Sc2Zn7 (Cmcm, no. 63) was studied in r²SCAN, where its density of states at the Fermi level equals 0.32 per eV per atom.
Within SG4, ordered PtS0.5Se0.5 (P-4m2, no. 115) (under uniaxial strain of -3% in the [110] direction) (remark: without LO-TO splitting) is found to have a top zone-centre optical mode of 434 cm⁻¹.
Within diffusion Monte Carlo on cohesion (with LDA's fixed nodes), As2Te2S (R-3m) is found to have an E_coh (DMC) of 2.662 eV per atom.
the cubic HfIr3(111)/cubic YIr2(111) interface was studied in r²SCAN+rVV10, where its work per unit area to separate the interface into two free surfaces equals 4.75 J/m^2, its minimum atom–atom distance between film and substrate equals 2.60 angstrom and its contact potential difference Φ(HfIr3) − Φ(YIr2) equals 1.49 eV.